DFT results

formula & space group & system & theory & remark & result & experiment \\
\hline
rhombohedral Ta$_{2}$CrFe$_{3}$ & R-3m & - & r²SCAN & - & elastic stiffness constant C$_{11}$ 360 GPa; elastic stiffness constant C$_{12}$ 142 GPa; elastic stiffness constant C$_{13}$ 114 GPa; elastic stiffness constant C$_{33}$ 336 GPa; elastic stiffness constant C$_{44}$ 90.1 GPa; elastic stiffness constant C$_{14}$ 14.0 GPa & - \\
ZnTiN2 & I-42d & +3% biaxial strain in the (001) plane & r²SCAN & - & calculated VBM–CBM gap 2.1 eV & - \\
CdI2-type platinum dioxide & - & conduction electrons & HSE06 + SOC & - & largest ratio of power factor to scattering time at room temperature 26 ×10¹⁰ W/(m K² s); largest ratio of power factor to scattering time at 600 K 71 ×10¹⁰ W/(m K² s); largest ratio of power factor to scattering time at 900 K 110 ×10¹⁰ W/(m K² s) & - \\
La$_{2}$Hf$_{2}$O$_{7}$(110) on top of Sb$_{2}$TeSe$_{2}$(0001) & - & - & r2SCAN+rVV10 with HSE06 band edges & - & valence band step from Sb$_{2}$TeSe$_{2}$ to La$_{2}$Hf$_{2}$O$_{7}$ -1.65 eV; conduction band step from Sb$_{2}$TeSe$_{2}$ to La$_{2}$Hf$_{2}$O$_{7}$ 3.76 eV & - \\
ZrAsP & P4/nmm & - & r²SCAN & - & Zr-site V$_{zz}$ 0.55 ×10²¹ V/m²; asymmetry parameter η of the Zr EFG tensor 0.00; absolute value of eQV_zz/h at the zirconium nucleus 2.35 MHz; highest zero-field quadrupole resonance frequency of the Zr nuclei 0.706 MHz; As-site V$_{zz}$ 5.21 ×10²¹ V/m²; asymmetry parameter η of the As EFG tensor 0.00 & - \\
monoclinic NaAuP & C2/m & - & r²SCAN & - & absorptive part of the interband relative permittivity at 0.5 eV 6.3; absorptive part of the interband relative permittivity at 0.75 eV 9.6; absorptive part of the interband relative permittivity at 1 eV 7.3; absorptive part of the interband relative permittivity at 1.25 eV 6.7; absorptive part of the interband relative permittivity at 1.5 eV 5.3; absorptive part of the interband relative permittivity at 2 eV 8.8 & - \\
tetragonal FeRhGe & P4/nmm & - & r²SCAN & - & elastic stiffness constant C$_{11}$ 235 GPa; elastic stiffness constant C$_{12}$ 198 GPa; elastic stiffness constant C$_{13}$ 124 GPa; elastic stiffness constant C$_{33}$ 331 GPa; elastic stiffness constant C$_{44}$ 66.2 GPa; elastic stiffness constant C$_{66}$ 134 GPa & - \\
tetragonal Ni$_{3}$FeAl$_{4}$ & P4/mmm & - & r²SCAN & - & electronic DOS in a window of about ±0.2 eV centered on the Fermi energy 0.564 states/eV per atom; modulus of rigidity (Hill average) 76.73 GPa; Young's modulus (Voigt–Reuss–Hill average) 201.7 GPa; single-crystal elastic constant C11 245.7 GPa; single-crystal elastic constant C12 132.9 GPa; single-crystal elastic constant C13 167.6 GPa & - \\
Mg2BeO3 & C2/c & - & r²SCAN & - & formation energy -2.8 eV/atom & - \\
monoclinic ThZr$_{2}$O$_{6}$ & C2/m & - & r²SCAN & - & formation energy -3.8 eV/atom & - \\
AlSCl & P3m1 & +1% uniaxial strain along [1-100] & HSE06+D3 & - & lowest ω$_{opt}$(Γ) (< 0 if imaginary) 80.42 cm⁻¹ & - \\
monoclinic Cs$_{3}$PaPu$_{2}$Se$_{6}$ & C2/m & - & r2SCAN+rVV10 & - & formation energy -1.8 eV/atom & - \\
trigonal Y$_{2}$H$_{2}$Br$_{3}$Cl & P3m1 & - & r2SCAN+rVV10 & - & average Bader volume of Y 13.7 Å³; average Bader volume of H 7.5 Å³; average Bader volume of Br 33.1 Å³; average Bader volume of Cl 29.3 Å³ & - \\
orthorhombic FeCoAlSi & Pmmm & - & r²SCAN & - & mean Bader charge on iron atoms -1.10 e; mean Bader charge on cobalt atoms -1.25 e; mean Bader charge on aluminum atoms 2.23 e; mean Bader charge on silicon atoms 0.12 e & - \\
Si2Te3 & R-3m & - & rVV10 & without LO-TO splitting & highest Γ-point phonon frequency 302 cm⁻¹ & - \\
rhombohedral Ba$_{4}$HfO$_{6}$ (11-20) & R-3c & terminated by 2 Ba, with 2 O beneath, from the bulk band edges & r²SCAN & - & surface EA 0.0 eV & - \\
SnSe3 & P21/m & electrons & r2SCAN + SOC & The undoped crystal's own electrons and holes change the coefficient by 10 μV/K or more up to 10²¹ per cm³ at 300 K, up to 10²¹ at 600 K and up to 10²¹ at 900 K, and the second set's often at heavier doping and lower temperature too. Those values, of which some even have their sign reversed, hang on the overlap, and on giving electrons and holes the same relaxation time. r2SCAN can close a real gap. HSE06 gives these bands no gap & 600 K Seebeck coefficient when doped to 1e+18 carriers per cubic centimeter 18 uV/K; 600 K Seebeck coefficient when doped to 1e+19 carriers per cubic centimeter 18 uV/K; 600 K Seebeck coefficient when doped to 1e+20 carriers per cubic centimeter 12 uV/K; 600 K Seebeck coefficient when doped to 1e+21 carriers per cubic centimeter -48 uV/K & - \\
orthorhombic Mg$_{3}$V$_{2}$O$_{8}$ (magnesium orthovanadate) & Cmce & - & B3PW91 & - & calculated largest eigenvalue gap in the neighborhood of the Fermi level 5.219 eV; calculated E$_{LUMO}$ − E$_{HOMO}$ 5.219 eV & optical gap 3.85 eV (fundamental absorption boundary, optical absorption) \\
monoclinic ScInAlN$_{3}$ & P2/m & Al-site Pb, 1 in 4 & r²SCAN & - & energy of substitution 4.9 eV & - \\
orthorhombic BaAg$_{2}$SnSe$_{4}$ & Ama2 & - & HSE & - & calculated min. direct gap 1.78 eV; calculated E$_{g}$ (with SOC) 1.57 eV; calculated minimum direct band gap with spin-orbit coupling 1.70 eV & BaAg2SnSe4 (orthorhombic, I222): band gap 1.42 eV \\
tetragonal TiNbF$_{6}$ & I4/mmm & - & r2SCAN+U & - & effective density of states in the valence band at room temperature 1.1e+21 per cm³; energy separation to the next valence band of the same spin 0.00 eV & - \\
Ba4SiAs4 & P-43n & at 600 K & r2SCAN+rVV10 & - & upper cut-off frequency enclosing 50% of the integrated spectral thermal conductivity κ(ω) 23 cm⁻¹; upper cut-off frequency enclosing 90% of the integrated spectral thermal conductivity κ(ω) 47 cm⁻¹ & - \\
monoclinic SnSi$_{9}$ & Cm & Si-site Ge (site 1 of 5), 1 in 27 & r²SCAN & - & energy of substitution 0.0 eV & - \\
MgInGe & P-62m & - & r²SCAN & - & per-atom electron population of the occupied In(5s) states 1.4; occupied In 5s band center relative to the Fermi level -4.87 eV; per-atom electron population of the occupied In(5p) states 1.9; occupied In 5p band center relative to the Fermi level -4.21 eV; per-atom electron population of the occupied Ge(4s) states 1.6; occupied Ge 4s band center relative to the Fermi level -8.44 eV & - \\
clinosafflorite (cobalt diarsenide) & - & at 300 K & r²SCAN & - & 3rd-order/2nd-order force ratio in percent for thermal displacements with classical statistics 13; percent of heat-carrying phonon scattering due to four-phonon processes 5; coherence contribution to lattice thermal conductivity in percent 1 & - \\
TiAlN$_{2}$(001) [rock salt (100)] deposited on Zr(10-11) & - & - & r2SCAN+rVV10 & - & work of interfacial separation 3.22 J/m^2; shortest nearest-neighbour distance across the interface 2.39 Å; Φ(TiAlN$_{2}$) − Φ(Zr) -2.21 eV & - \\
monoclinic LaSiP$_{3}$ & P2$_{1}$/c & mobile holes (h⁺) & HSE06 + SOC & - & largest ratio of power factor to scattering time at room temperature 26 ×10¹⁰ W/(m K² s); largest ratio of power factor to scattering time at 600 K 41 ×10¹⁰ W/(m K² s); largest ratio of power factor to scattering time at 900 K 52 ×10¹⁰ W/(m K² s) & - \\
monoclinic Cs$_{2}$TlSb (010) & P2$_{1}$/m & 7.1 Å film & GGA-PBEsol & - & surface EA 2.0 eV & - \\
orthorhombic Ba$_{5}$Se$_{4}$Te & Immm & - & GGA-PBEsol & - & static dielectric constant 14 & - \\
Pb3Zr2TiO9 & Cm & holes & HSE06 + SOC & - & 900 K Seebeck coefficient when doped to 1e+18 carriers per cubic centimeter 660 uV/K; 900 K Seebeck coefficient when doped to 1e+19 carriers per cubic centimeter 462 uV/K; 900 K Seebeck coefficient when doped to 1e+20 carriers per cubic centimeter 269 uV/K; 900 K Seebeck coefficient when doped to 1e+21 carriers per cubic centimeter 120 uV/K & - \\
wurtzite AlP & P63mc & - & HSE & - & calculated E$_{g}$^dir 3.305 eV & AlP (F-43m): smallest direct gap 3.6 eV (298 K) \\
trigonal Ni$_{2}$Cu$_{3}$Bi$_{3}$ & P3 & - & r2SCAN+rVV10 & - & crystal density 9.69 g/cc; signed distance to the hull of all other phases (positive above) 42 meV/atom; atomisation energy per atom 3.69 eV/atom; density of states at the Fermi level 0.49 per eV per atom & - \\